First-principles data

We ran r²SCAN on α-lithium orthoborate (at 600 K) and found that its phonon frequency below which 50% of the heat is carried is 88 1/cm and its phonon frequency below which 90% of the heat is carried is 257 1/cm.
When R-3m KErS2(10-14) on P63/mmc MoTe2(0001), fit 2 is calculated with r2SCAN+rVV10, the interfacial work of separation is 0.311 J/m^2, the minimum interfacial distance is 3.52 Å and the interfacial dipole shift is -0.224 eV.
We ran r2SCAN+rVV10 with HSE06 band edges on a c-BN(100)/PbFCl-type LaSF(001) stack and found that its VBO (BN relative to LaSF) is 0.67 eV and its CBO (BN relative to LaSF) is 4.11 eV.
We ran r2SCAN+rVV10 on IrSbSe4 (C2/m) (at 600 K) and found that its κL,a is 3.1 W/mK, its κph ∥ b is 12 W/mK and its lattice thermal conductivity κl in the c direction is 11 W/mK.